Calculated properties

[phonons alone in r2SCAN, at 300 K] TiGeAs (space group P4/nmm, tetragonal), spin-orbit: if heavy: resistivity due to electron-phonon scattering at 300 K = 23.89 μΩ·cm, electron MFP at 300 K (r²SCAN, incl. SOC correction if any) = 7.4 nm